When electron carriers in GST124 (GeSb₂Te₄) [No. 55] is calculated with HSE06 with spin–orbit coupling, the maximum S²σ/τ at 300 K for abs(S) ≥ 100 μV/K is 7.1 ×10¹⁰ W/(m K² s) and the maximum S²σ/τ at 600 K for abs(S) ≥ 100 μV/K is 25 ×10¹⁰ W/(m K² s).
We ran r2SCAN meta-GGA on TaPd₈Au₂ [No. 12] and found that its main component Vzz of the EFG tensor at Ta is -2.00 ×10²¹ V/m², its absolute value of eQV_zz/h at the tantalum nucleus is 153 MHz and its highest NQR transition frequency for Ta is 32.8 MHz.
We ran GAM on Pd₂AgSb [No. 225] and found that its density of states within about 0.2 eV of the Fermi energy is 0.432 states/eV per atom, its average electron speed at the Fermi level is 6.845 10⁵ m/s, its G_Hill is 35.17 GPa, its Young's modulus (Voigt–Reuss–Hill average) is 94.54 GPa, its elastic stiffness coefficient c11 is 117.7 GPa and its elastic stiffness coefficient c12 is 92.61 GPa.
When MnNi₄ [No. 87] is calculated with HSE06 hybrid DFT, the calculated bandgap energy is 0.00 eV.